First-principles data

Q: What does HSE06 + SOC give for the AlAsSb (43.75% Sb)/InP heterojunction grown on InP(110)?
A: The conduction band offset E<sub>c</sub>(InP) − E<sub>c</sub>(AlAs<sub>0.5625</sub>Sb<sub>0.4375</sub>) is -0.551 eV, the valence band offset E<sub>v</sub>(AlAs<sub>0.5625</sub>Sb<sub>0.4375</sub>) − E<sub>v</sub>(InP) is 0.371 eV, the calculated energy gap of AlAs<sub>0.5625</sub>Sb<sub>0.4375</sub> is 1.565 eV and the calculated energy gap of InP is 1.384 eV.